First-principles data

Within PBEsol, PdNi$_7$ (C2/m) is found to have a unit cell volume (16 atoms) of 175.7 Å³.
Within PBE, Cd$_2$CrSbO$_6$ (P2$_1$/c) is found to have a unit cell volume of 233.4 Å³, a number of formula units Z of 2 and a volume per atom of 11.67 Å³.
Within PBEsol, NiGe$_2$ (Fm-3m) is found to have a cell volume V of 182.1 Å³, a number of formula units Z of 4 and a volume per atom of 15.18 Å³.
Within PET-OMat-S (machine-learned potential), Pt$_5$IrSi$_3$ (Amm2) is found to have a unit cell volume (Z = 2) of 267.6 Å³.
PrBi6Te (Pm) was studied in r2SCAN, where its volume of the conventional unit cell (Z = 2) equals 551.5 Å³.
ZrPdGa$_2$ (Cmcm) was studied in r2SCAN, where its unit cell volume equals 267.4 Å³ and its number of formula units Z equals 4.
Al2NP (P-3m1) was studied in rVV10, where its volume of the unit cell equals 141.2 Å³ and its number of formula units Z equals 2.
Hf5BN3 (R3m) was studied in r2SCAN, where its unit-cell volume (hexagonal axes, Z = 3) equals 361.5 Å³.
Within PBEsol, La$_2$FeHfS$_6$ (Fm-3m) is found to have a cell volume V of 787.8 Å³ and a number of atoms in the cell of 40.
Within PBEsol, NiIrSn$_8$ (C222) is found to have a cell volume V (Z = 2) of 448.3 Å³.
scheelite SrWO$_4$ was studied in PBEsol, where its unit-cell volume equals 347.8 Å³ and its number of atoms in the cell equals 24.
Within r2SCAN+rVV10, CuZnSb (Cmcm) is found to have a unit cell volume of 228.1 Å³ and a number of formula units Z of 4.